Simulation summary

| compound | symmetry | theory | intraband plasma frequency [eV] | √⟨v_F²⟩ [×10⁵ m/s] | product of resistivity and mean free path [×10⁻¹⁶ Ω m²] | plasma frequency along the direction where it is lowest [eV] | Drude plasma energy (maximum over directions) [eV] | ρλ product along the best axis [×10⁻¹⁶ Ω m²] |
|---|---|---|---|---|---|---|---|---|
| RhZn₂ | #62 | r²SCAN | 4.60 | 5.83 | 14.1 | 3.41 | 5.43 | 10.6 |